| Formula | Space group | Theory | Result |
|---|---|---|---|
| TaAl<sub>28</sub> | I-43m | r2SCAN meta-GGA | interband part of Im ε(ω) at a photon energy of 3 eV 10; interband part of Im ε(ω) at a photon energy of 5 eV 2.5 |
| rock-salt PuBi | - | r2SCAN+rVV10 | interband part of Im ε(ω) at a photon energy of 0.5 eV 23; interband part of Im ε(ω) at a photon energy of 0.75 eV 18; interband part of Im ε(ω) at a photon energy of 1 eV 14; interband part of Im ε(ω) at a photon energy of 1.25 eV 15; interband part of Im ε(ω) at a photon energy of 1.5 eV 14; interband part of Im ε(ω) at a photon energy of 2 eV 13 |
| Hf2Co3Ru | R-3m | r2SCAN meta-GGA | interband part of Im ε(ω) at a photon energy of 3 eV 17; interband part of Im ε(ω) at a photon energy of 5 eV 8.4 |
| Sr2Zn4GaSi3 | P-4m2 | r2SCAN meta-GGA | interband part of Im ε(ω) at a photon energy of 3 eV 24; interband part of Im ε(ω) at a photon energy of 5 eV 6.9 |
| Hf<sub>2</sub>Sb | I4/mmm | r2SCAN meta-GGA | interband part of Im ε(ω) at a photon energy of 0.5 eV 32; interband part of Im ε(ω) at a photon energy of 0.75 eV 22; interband part of Im ε(ω) at a photon energy of 1 eV 21; interband part of Im ε(ω) at a photon energy of 1.25 eV 20; interband part of Im ε(ω) at a photon energy of 1.5 eV 23; interband part of Im ε(ω) at a photon energy of 2 eV 21 |
| CeGa<sub>6</sub> | P4/nbm | r2SCAN meta-GGA | interband part of Im ε(ω) at a photon energy of 0.5 eV 56; interband part of Im ε(ω) at a photon energy of 0.75 eV 52; interband part of Im ε(ω) at a photon energy of 1 eV 45; interband part of Im ε(ω) at a photon energy of 1.25 eV 39; interband part of Im ε(ω) at a photon energy of 1.5 eV 34; interband part of Im ε(ω) at a photon energy of 2 eV 31 |
| Y<sub>3</sub>AlGe<sub>3</sub> | Cmcm | r2SCAN meta-GGA | interband part of Im ε(ω) at a photon energy of 3 eV 16; interband part of Im ε(ω) at a photon energy of 5 eV 9.8 |
| Ti<sub>3</sub>Zn<sub>4</sub>Ga<sub>2</sub> | C2/m | r2SCAN meta-GGA | interband part of Im ε(ω) at a photon energy of 0.5 eV 31; interband part of Im ε(ω) at a photon energy of 0.75 eV 32; interband part of Im ε(ω) at a photon energy of 1 eV 35; interband part of Im ε(ω) at a photon energy of 1.25 eV 29; interband part of Im ε(ω) at a photon energy of 1.5 eV 22; interband part of Im ε(ω) at a photon energy of 2 eV 15 |
| Ce<sub>4</sub>AmN<sub>5</sub> | I4/mmm | r2SCAN meta-GGA | interband part of Im ε(ω) at a photon energy of 3 eV 7.8; interband part of Im ε(ω) at a photon energy of 5 eV 4.8 |
| SrLaPtAu | Amm2 | r2SCAN meta-GGA | interband part of Im ε(ω) at a photon energy of 3 eV 12; interband part of Im ε(ω) at a photon energy of 5 eV 6.4 |
| RhPdB | Fdd2 | r2SCAN meta-GGA | interband part of Im ε(ω) at a photon energy of 0.5 eV 77; interband part of Im ε(ω) at a photon energy of 0.75 eV 63; interband part of Im ε(ω) at a photon energy of 1 eV 42; interband part of Im ε(ω) at a photon energy of 1.25 eV 32; interband part of Im ε(ω) at a photon energy of 1.5 eV 24; interband part of Im ε(ω) at a photon energy of 2 eV 16 |
| SnP<sub>4</sub> | P2<sub>1</sub>/c | r2SCAN meta-GGA | interband part of Im ε(ω) at a photon energy of 0.5 eV 15; interband part of Im ε(ω) at a photon energy of 0.75 eV 18; interband part of Im ε(ω) at a photon energy of 1 eV 16; interband part of Im ε(ω) at a photon energy of 1.25 eV 18; interband part of Im ε(ω) at a photon energy of 1.5 eV 18; interband part of Im ε(ω) at a photon energy of 2 eV 17 |
| SrCa<sub>5</sub>Ag<sub>6</sub> | P2/m | r2SCAN meta-GGA | interband part of Im ε(ω) at a photon energy of 3 eV 4.3; interband part of Im ε(ω) at a photon energy of 5 eV 2.8 |
| Mg2Ir3Al9 | Cmcm | r2SCAN meta-GGA | interband part of Im ε(ω) at a photon energy of 3 eV 14; interband part of Im ε(ω) at a photon energy of 5 eV 10 |
| Th8Al4H11 | P-42m | r2SCAN meta-GGA | interband part of Im ε(ω) at a photon energy of 0.5 eV 75; interband part of Im ε(ω) at a photon energy of 0.75 eV 46; interband part of Im ε(ω) at a photon energy of 1 eV 41; interband part of Im ε(ω) at a photon energy of 1.25 eV 36; interband part of Im ε(ω) at a photon energy of 1.5 eV 30; interband part of Im ε(ω) at a photon energy of 2 eV 21 |
| Rh<sub>3</sub>AuGe<sub>4</sub> | Pm | r2SCAN meta-GGA | interband part of Im ε(ω) at a photon energy of 3 eV 16; interband part of Im ε(ω) at a photon energy of 5 eV 12 |